rhombohedral YScTeSe in No. 160 by r2SCAN => quasi-static Q_LSPR (−ε_1/ε_2) at 633 nm 0.45, solar absorptivity of the opaque material 52 %, T_lum (film thickness 10 nm) 55 %, bandwidth of hyperbolic dispersion 0.00 eV, mean imaginary part of the interband dielectric function from 800 to 2500 nm 34